Simulation summary

crystal  space group  system  method  remark  result
HfFe3Co8Ga4  R-3m  (11-20)-oriented surface  r2SCAN meta-GGA  -  work function 4.6 eV
CaPt3O6  C2/m  -  HSE06 hybrid DFT  -  computed lowest direct bandgap 2.58 eV
beta-MoSi2  P6222  Si migration by the interstitial mechanism, path: the easiest  r2SCAN on a learned potential's paths  -  activation barrier for hopping 0.76 eV
CuScTe2  P3m1  temperature: 900, bands: hse06, carriers: electrons, doping: 19  AMSET without the carriers' screening of phonons (r2SCAN's bands fitted to HSE06's, with spin-orbit coupling)  -  AMSET-calculated electron mobility μe at 900 K 12 cm² V⁻¹ s⁻¹; electron mobility μe at 900 K along the second-highest-mobility axis (AMSET) 16 cm² V⁻¹ s⁻¹; ratio of POP to total scattering rate for electrons in the pristine crystal at T = 900 K 91 %; electron POP scattering rate at 900 K (undoped crystal) 171.5 per ps; electron mobility at n = 10¹⁹ cm⁻³ and 900 K (AMSET) 11 cm² V⁻¹ s⁻¹; electron conductivity σn at 900 K (10¹⁹ electrons/cm³, AMSET) 22 S/cm
BaMgTe2  R3m  -  PET-MAD-S 1.6 (machine-learned potential)  -  lowest ω_opt(Γ) (< 0 if imaginary) 76.91 cm^-1; mean κ_lat (T = 300 K) 1.978 W/(m K); lattice thermal conductivity perpendicular to the c axis at 300 K 1.755 W/(m K); lattice thermal conductivity parallel to c (300 K) 2.425 W/(m K); isotropic average of the lattice thermal conductivity tensor at 300 K in the absence of isotopic disorder 1.997 W/(m K)
wurtzite-stannite Cu2MgSiS4  -  vacant Si site  r2SCAN with HSE06 band edges  -  relaxation energy E_rel (hole capture, initial charge -2) 0.11 eV; PL band width W(300 K) for hole capture by the -2 state 0.18 eV
Gd3CI3  P2_1/m  (10-1)-oriented surface, outermost layer 2 I, subsurface Gd  r2SCAN+rVV10  -  m_loc of the uppermost Gd sites 7.02 Bohr magnetons
ScInO3  R-3  In-site Mg  r2SCAN with HSE06 band edges  further charges may be stable  unpaired electron count at charge 0 1; unpaired electron count at charge -1 0.00
AgTlSe  Pnma  -  r2SCAN meta-GGA  -  lowest ω_opt(Γ) (< 0 if imaginary) 22.47 cm^-1
Zn3ScGaO6  R3m  at 600 K  r2SCAN meta-GGA  -  frequency at which the normalised accumulated lattice thermal conductivity reaches 50% 78 cm^-1; frequency at which the normalised accumulated lattice thermal conductivity reaches 90% 207 cm^-1
AgAlSeS  Cc  S-on-Al antisite defect, in the growth that favours it most  r2SCAN with HSE06 band edges  -  E_form at the VBM (q = +2) 2.72 eV; E_form at the VBM (q = +1) 2.37 eV; E_form at the VBM (q = 0) 2.95 eV; E_form at the VBM (q = -1) 4.15 eV; E_form at the VBM (q = -2) 5.94 eV; E_form at the VBM (q = -3) 8.28 eV
Cs2GeCl4Br2  I4/mmm  -  GGA-PBEsol  -  low-frequency dielectric constant 6
Zr3Ti4As4  Immm  -  r2SCAN meta-GGA  -  g(EF) 0.54 per eV per atom
Hf2Se3S3  Pm  -  HSE06 + SOC  -  σ/τ at zero doping and T = 600 K 8.2e-05 ×10¹⁸ per Ω m s; σ/τ at zero doping and T = 900 K 0.0075 ×10¹⁸ per Ω m s
Cs3SrNp2O9  P-3m1  -  r2SCAN meta-GGA  -  volume per atom 18 Å3/atom
SrAu2Al3  C2/m  -  r2SCAN meta-GGA  -  elastic tensor component C46 -0.5 GPa
Co4Fe8V3O18(PO4)3  C2  -  r2SCAN+U  -  D_calc 4.19 g/cc; formation energy with respect to competing phases 36 meV atom⁻¹
Sr2Ir2Zn3Ga  Cm  -  r2SCAN meta-GGA  -  volume per atom 21 Å3/atom
GdCrTeO6  P-31c  -  r2SCAN+U  -  max. phonon frequency 738 cm^-1; average phonon frequency ⟨ω⟩ 390 cm^-1; Debye temperature ΘD based on the mean phonon frequency ⟨ω⟩ 748 K; largest phonon band gap 66 cm^-1; zero-point energy correction 72.5 meV atom⁻¹; constant-volume specific heat capacity at 298 K 0.379 J/(g K)
4H-SiC  P6_3mc  Ru in an interstitial position  DD-RSH-CAM  -  zero-phonon line energy E_ZPL for capture of a hole by the defect with charge +1 2.24 eV; relaxation energy E_rel (hole capture, initial charge +1) 0.38 eV; mean phonon energy ħω for hole capture at q = +1 95 meV; lower limit of the Huang-Rhys parameter for hole capture at q = +1 4.0; classical barrier ΔEb for non-radiative hole capture in the +1 charge state 2.26 eV; PL peak position for radiative hole capture by the +1 charge state 1.86 eV
Ta3Ti2W3  Immm  -1.6% uniaxial strain along [001]  HSE06 hybrid DFT  -  volume per atom 17 Å3/atom
Al2Se3  Cc  Al-site Be, site 4a at 0 0.08 0, in the growth that favours it most  r2SCAN+rVV10 with HSE06 band edges  further charges may be stable  E_form at the VBM (q = +1) 1.45 eV; E_form at the VBM (q = 0) 0.76 eV; E_form at the VBM (q = -1) 1.64 eV
CdI2-type HfS2  -  Hf interstitial, in the growth that favours it most  r2SCAN+rVV10 with HSE06 band edges  further charges may be stable  defect formation energy with EF halfway between the VBM and CBM -2.40 eV
KCa2CuV2O8  P-1  -  HSE06 hybrid DFT  -  computed bandgap energy 3.3 eV
C8H5NO4  Pna2_1  -  HSE06 hybrid DFT  -  computed bandgap energy 3.9 eV
BaAg2AuIn  Imm2  -  r2SCAN meta-GGA  -  interband part of Im ε(ω) at a photon energy of 3 eV 4.8; interband part of Im ε(ω) at a photon energy of 5 eV 4.5
NaMgHg2F8  C2/m  -  r2SCAN meta-GGA  -  site-projected magnetic moment of Hg 0.17 Bohr magnetons
V6SnAs  Pm-3  -  r2SCAN meta-GGA  -  EFG Vzz (V) 1.28 ×10²¹ V/m²; EFG asymmetry (V) 0.09; absolute value of eQV_zz/h at the vanadium nucleus 1.60 MHz; highest zero-field quadrupole resonance frequency of the V nuclei 0.343 MHz; EFG Vzz (Sn) 0.00 ×10²¹ V/m²; EFG Vzz (As) 0.00 ×10²¹ V/m²
F-43m InAs(110)/P2_1/m HfSe3(001) stack  -  -  r2SCAN+rVV10 with HSE06 band edges  -  valence band discontinuity ΔEv (positive if higher in InAs) 0.660 eV; conduction band discontinuity ΔEc (positive if higher in InAs) 0.125 eV
La3Ni4Si2  C2/m  -  r2SCAN meta-GGA  -  Si 3p PDOS per atom integrated over occupied states 3.0; DOS-weighted average of E − EF over occupied Si 3p states -3.01 eV
C12H14CaN8  P2_1/c  -  r2SCAN+rVV10  -  Pugh's ratio B/G 2.57; longitudinal acoustic velocity 4.18 km s⁻¹; shear sound velocity 2.12 km s⁻¹; average acoustic velocity 2.37 km s⁻¹; ΘD 327 K; κL,min 1.0 W/(m K)
AgBiW2O8  C2/m  -  r2SCAN meta-GGA  -  computed direct band gap deformation potential ∂Eg,dir/∂ln V -1.86 eV; bulk modulus (K) 71.9 GPa